First-principles data

Within HSE06 + SOC, a ZnₓCd₁₋ₓS (x = 0.0625)/In₀.₉₃₇₅Ga₀.₀₆₂₅As₀.₈₇₅P₀.₁₂₅ heterostructure, pseudomorphic on Hg₀.₅Cd₀.₅S(110) is found to have a hole barrier from the first layer into the second of -1.45 eV, a calculated first layer's gap of 2.08 eV and a calculated second layer's gap of 0.501 eV.
Within a dielectric-dependent hybrid + SOC, a β-Ga₂O₃/β-(AlₓGa₁₋ₓ)₂O₃ (x = 0.125) heterostructure, pseudomorphic on β-Al₀.₂₅Ga₁.₇₅O₃(010) (remark: this method failed a lab check: barrier for holes) is found to have a hole barrier from the first layer into the second of -0.030 eV.